DFT results

[r2SCAN+rVV10] AmPo2Rb [R-3m, No. 166]: field gradient Vzz (Rb) = -2.60 ×10²¹ V/m², field gradient's asymmetry (Rb) = 0.00, quadrupole coupling size (Rb) = 8.38 MHz, highest NQR line (Rb) = 4.19 MHz, field gradient Vzz (Po) = 3.66 ×10²¹ V/m², field gradient's asymmetry (Po) = 0.00
[r2SCAN] BaGa12Ge4 [Im-3]: field gradient Vzz (Ba) = 0.00 ×10²¹ V/m², field gradient Vzz (Ga) = -5.94 ×10²¹ V/m², field gradient's asymmetry (Ga) = 0.05, quadrupole coupling size (Ga) = 24.6 MHz, highest NQR line (Ga) = 12.3 MHz, field gradient Vzz (Ge) = 1.51 ×10²¹ V/m²
[r2SCAN] Au8Cu2Hf [C2/m, No. 12]: field gradient Vzz (Cu) = -0.32 ×10²¹ V/m², field gradient's asymmetry (Cu) = 0.81
[r2SCAN] Al2FeNi [P4/mmm, No. 123]: field gradient Vzz (Al) = 0.25 ×10²¹ V/m², field gradient's asymmetry (Al) = 0.00, quadrupole coupling size (Al) = 0.893 MHz, highest NQR line (Al) = 0.268 MHz
[r2SCAN] O5RhS [C2/c, No. 15]: field gradient Vzz (Rh) = -17.0 ×10²¹ V/m², field gradient's asymmetry (Rh) = 0.59, field gradient Vzz (S) = -1.05 ×10²¹ V/m², field gradient's asymmetry (S) = 0.54, quadrupole coupling size (S) = 1.76 MHz, highest NQR line (S) = 0.923 MHz
[r2SCAN] AlPtRh [I4mm, No. 107]: field gradient Vzz (Rh) = 3.09 ×10²¹ V/m², field gradient's asymmetry (Rh) = 0.00, field gradient Vzz (Al) = -0.32 ×10²¹ V/m², field gradient's asymmetry (Al) = 0.00, quadrupole coupling size (Al) = 1.15 MHz, highest NQR line (Al) = 0.344 MHz
[r2SCAN] As6MnRh [C2/m, No. 12]: field gradient Vzz (Mn) = -0.61 ×10²¹ V/m², field gradient's asymmetry (Mn) = 0.77, quadrupole coupling size (Mn) = 4.89 MHz, highest NQR line (Mn) = 1.34 MHz, field gradient Vzz (Rh) = -1.65 ×10²¹ V/m², field gradient's asymmetry (Rh) = 0.40
[r2SCAN] Cu2HgGeSeS3 [Cm]: field gradient Vzz (Cu) = 1.67 ×10²¹ V/m², field gradient's asymmetry (Cu) = 0.38, quadrupole coupling size (Cu) = 8.90 MHz, highest NQR line (Cu) = 4.56 MHz, field gradient Vzz (Ge) = -1.03 ×10²¹ V/m²
[r2SCAN+rVV10] barium titanium selenide [P63/mmc, No. 194]: field gradient Vzz (Ba) = 4.56 ×10²¹ V/m², field gradient's asymmetry (Ba) = 0.00, quadrupole coupling size (Ba) = 26.0 MHz, highest NQR line (Ba) = 13.0 MHz, field gradient Vzz (Ti) = -2.45 ×10²¹ V/m², field gradient's asymmetry (Ti) = 0.00
[r2SCAN] GeIrSn2Sr [I4mm, No. 107]: field gradient Vzz (Ge) = -12.4 ×10²¹ V/m², field gradient's asymmetry (Ge) = 0.00, quadrupole coupling size (Ge) = 58.9 MHz, highest NQR line (Ge) = 9.82 MHz
[r2SCAN] Cu2Ni5Zn2 [C2/m, No. 12]: field gradient Vzz (Cu) = 0.71 ×10²¹ V/m², field gradient's asymmetry (Cu) = 0.88, quadrupole coupling size (Cu) = 3.78 MHz, highest NQR line (Cu) = 2.12 MHz, field gradient Vzz (Zn) = 0.97 ×10²¹ V/m², field gradient's asymmetry (Zn) = 0.87
[r2SCAN] Ge3VY [P63/mmc, No. 194]: field gradient Vzz (Y) = -0.21 ×10²¹ V/m², field gradient's asymmetry (Y) = 0.00, field gradient Vzz (V) = -1.60 ×10²¹ V/m², field gradient's asymmetry (V) = 0.00, quadrupole coupling size (V) = 2.01 MHz, highest NQR line (V) = 0.432 MHz
[r2SCAN] Cu5In7Sc [Imm2, No. 44]: field gradient Vzz (Sc) = 0.50 ×10²¹ V/m², field gradient's asymmetry (Sc) = 0.74, quadrupole coupling size (Sc) = 2.68 MHz, highest NQR line (Sc) = 0.540 MHz
[r2SCAN] YBiSn2O7 [Imma]: field gradient Vzz (Y) = -11.3 ×10²¹ V/m², field gradient's asymmetry (Y) = 0.15, field gradient Vzz (Bi) = -20.8 ×10²¹ V/m², field gradient's asymmetry (Bi) = 0.02, quadrupole coupling size (Bi) = 212 MHz, highest NQR line (Bi) = 35.4 MHz
[r2SCAN+U] CoFeO6Sb [P-31c, No. 163]: field gradient Vzz (Co) = 12.9 ×10²¹ V/m², field gradient's asymmetry (Co) = 0.00, quadrupole coupling size (Co) = 131 MHz, highest NQR line (Co) = 28.0 MHz, field gradient Vzz (Fe) = -1.40 ×10²¹ V/m², field gradient's asymmetry (Fe) = 0.00
[r2SCAN+U] CrGaO6Ru [P42nm, No. 102]: field gradient Vzz (Ga) = 1.47 ×10²¹ V/m², field gradient's asymmetry (Ga) = 0.23, quadrupole coupling size (Ga) = 6.07 MHz, highest NQR line (Ga) = 3.06 MHz, field gradient Vzz (Cr) = -7.01 ×10²¹ V/m², field gradient's asymmetry (Cr) = 0.27
[r2SCAN] CaPd2Ag3 [P6/mmm]: field gradient Vzz (Ca) = 3.48 ×10²¹ V/m², field gradient's asymmetry (Ca) = 0.00, quadrupole coupling size (Ca) = 3.44 MHz, highest NQR line (Ca) = 0.737 MHz, field gradient Vzz (Pd) = -3.88 ×10²¹ V/m², field gradient's asymmetry (Pd) = 0.00
[r2SCAN+rVV10] C16H14BrNO2 [P21, No. 4]: field gradient Vzz (N) = -9.68 ×10²¹ V/m², field gradient's asymmetry (N) = 0.28, quadrupole coupling size (N) = 4.78 MHz, highest NQR line (N) = 3.92 MHz, field gradient Vzz (Br) = 73.6 ×10²¹ V/m², field gradient's asymmetry (Br) = 0.06
[r2SCAN] GaNbRh2 [I4/mmm, No. 139]: field gradient Vzz (Ga) = 2.34 ×10²¹ V/m², field gradient's asymmetry (Ga) = 0.00, quadrupole coupling size (Ga) = 9.69 MHz, highest NQR line (Ga) = 4.84 MHz
[r2SCAN] BaCu4P10 [R3m, No. 160]: field gradient Vzz (Ba) = -1.99 ×10²¹ V/m², field gradient's asymmetry (Ba) = 0.00, quadrupole coupling size (Ba) = 11.3 MHz, highest NQR line (Ba) = 5.67 MHz
[r2SCAN+U] Rb2KPuF6 [P21/c]: field gradient Vzz (Rb) = -2.91 ×10²¹ V/m², field gradient's asymmetry (Rb) = 0.80, quadrupole coupling size (Rb) = 9.41 MHz, highest NQR line (Rb) = 5.18 MHz, field gradient Vzz (K) = -0.94 ×10²¹ V/m², field gradient's asymmetry (K) = 0.26
[r2SCAN] O9ScSn2Sr3 [P-3m1, No. 164]: field gradient Vzz (Sc) = -0.07 ×10²¹ V/m², field gradient's asymmetry (Sc) = 0.00, quadrupole coupling size (Sc) = 0.348 MHz, highest NQR line (Sc) = 0.075 MHz, field gradient Vzz (Sn) = 0.48 ×10²¹ V/m², field gradient's asymmetry (Sn) = 0.00
[r2SCAN+U] Ca2TiWO6 [P21/c]: field gradient Vzz (Ca) = -1.95 ×10²¹ V/m², field gradient's asymmetry (Ca) = 0.20, quadrupole coupling size (Ca) = 1.93 MHz, highest NQR line (Ca) = 0.411 MHz, field gradient Vzz (Ti) = -3.08 ×10²¹ V/m², field gradient's asymmetry (Ti) = 0.46
[r2SCAN+rVV10] Ba2HgS5Th [Cmc21, No. 36]: field gradient Vzz (Th) = 14.8 ×10²¹ V/m², field gradient's asymmetry (Th) = 0.45, quadrupole coupling size (Th) = 1115 MHz, highest NQR line (Th) = 322 MHz